## monoclinic Li₂ZrGeSe₄ (P2/m, monoclinic)
r²SCAN shifted to the HSE06 gap results
calculated onset above band gap: 1.08 eV
onset of direct absorption at 10 per μm: 1.93 eV
direct absorption at 589 nm: 23 per μm
efficiency of an ideal solar cell 0.5 μm thick by direct absorption: 4.4 %

## PuH$_{2}$Cl$_{6}$ (C2/c)
r²SCAN+rVV10 shifted to the HSE06 gap results
calculated onset above band gap: 0.13 eV
onset of direct absorption at 10 per μm: 4.03 eV
direct absorption at 589 nm: 0.00 per μm
efficiency of an ideal solar cell 0.5 μm thick by direct absorption: 12.0 %

## hexagonal NaNbTe₂ (P6₃/mmc, hexagonal)
r²SCAN+rVV10 shifted to the HSE06 gap results
calculated onset above band gap: 0.31 eV
direct absorption at 589 nm: 28 per μm
efficiency of an ideal solar cell 0.5 μm thick by direct absorption: 21.8 %

## AcS2 (P21/c)
r²SCAN+rVV10 shifted to the HSE06 gap results
calculated onset above band gap: 1.32 eV
onset of direct absorption at 10 per μm: 3.09 eV
direct absorption at 589 nm: 0.00 per μm
efficiency of an ideal solar cell 0.5 μm thick by direct absorption: 2.4 %

## monoclinic CeSe₂I₂ (C2/m, monoclinic)
r²SCAN+rVV10 shifted to the HSE06 gap results
calculated onset above band gap: 0.11 eV
onset of direct absorption at 10 per μm: 1.84 eV
direct absorption at 589 nm: 19 per μm
efficiency of an ideal solar cell 0.5 μm thick by direct absorption: 27.6 %

## Rb3CaSn2Br9 (P-3m1)
r²SCAN+rVV10 shifted to the HSE06 gap results
calculated onset above band gap: 0.10 eV
onset of direct absorption at 10 per μm: 3.02 eV
direct absorption at 589 nm: 0.00 per μm
efficiency of an ideal solar cell 0.5 μm thick by direct absorption: 8.9 %

## CaAg2O4 (Pbcm)
r²SCAN shifted to the HSE06 gap results
calculated onset above band gap: 0.22 eV
onset of direct absorption at 10 per μm: 2.58 eV
direct absorption at 589 nm: 0.00 per μm
efficiency of an ideal solar cell 0.5 μm thick by direct absorption: 14.0 %

## Mg$_{3}$Si$_{9}$B$_{36}$C (R3m)
r²SCAN shifted to the HSE06 gap results
calculated onset above band gap: 0.53 eV
onset of direct absorption at 10 per μm: 3.27 eV
direct absorption at 589 nm: 0.85 per μm
efficiency of an ideal solar cell 0.5 μm thick by direct absorption: 15.6 %

## AuInSe$_{2}$ (P-1)
r²SCAN+rVV10 shifted to the HSE06 gap results
calculated onset above band gap: 0.17 eV
onset of direct absorption at 10 per μm: 2.49 eV
direct absorption at 589 nm: 3.4 per μm
efficiency of an ideal solar cell 0.5 μm thick by direct absorption: 24.1 %

## Ag$_{2}$MnF$_{8}$ (P-3m1)
r²SCAN+U shifted to the HSE06 gap results
calculated onset above band gap: 0.04 eV
onset of direct absorption at 10 per μm: 2.54 eV
direct absorption at 589 nm: 0.00 per μm
efficiency of an ideal solar cell 0.5 μm thick by direct absorption: 12.8 %

## PdTeCl2 (P-1)
r²SCAN+rVV10 shifted to the HSE06 gap results
calculated onset above band gap: 0.22 eV
onset of direct absorption at 10 per μm: 2.21 eV
direct absorption at 589 nm: 5.6 per μm
efficiency of an ideal solar cell 0.5 μm thick by direct absorption: 21.7 %

## K2SnAsH (P21/m)
r²SCAN+rVV10 shifted to the HSE06 gap results
calculated onset above band gap: 0.10 eV
onset of direct absorption at 10 per μm: 2.45 eV
direct absorption at 589 nm: 4.0 per μm
efficiency of an ideal solar cell 0.5 μm thick by direct absorption: 27.7 %

## CaNbWO$_{6}$ (Pc)
r²SCAN+U shifted to the HSE06 gap results
calculated onset above band gap: 0.41 eV
onset of direct absorption at 10 per μm: 1.65 eV
direct absorption at 589 nm: 14 per μm
efficiency of an ideal solar cell 0.5 μm thick by direct absorption: 20.3 %

## Cs2Y2Te3Se (P3m1)
r²SCAN+rVV10 shifted to the HSE06 gap results
calculated onset above band gap: 0.93 eV
onset of direct absorption at 10 per μm: 2.92 eV
direct absorption at 589 nm: 0.00 per μm
efficiency of an ideal solar cell 0.5 μm thick by direct absorption: 4.6 %

## Na$_{2}$SrCeBr$_{8}$ (P2/m)
r²SCAN+rVV10 shifted to the HSE06 gap results
calculated onset above band gap: 0.17 eV
onset of direct absorption at 10 per μm: 2.69 eV
direct absorption at 589 nm: 8.1 per μm
efficiency of an ideal solar cell 0.5 μm thick by direct absorption: 21.9 %

## Zn$_{3}$In$_{2}$Te$_{6}$ (R3)
r²SCAN shifted to the HSE06 gap + SOC results
calculated onset above band gap: 0.14 eV
onset of direct absorption at 10 per μm: 2.52 eV
direct absorption at 589 nm: 3.9 per μm
efficiency of an ideal solar cell 0.5 μm thick by direct absorption: 28.1 %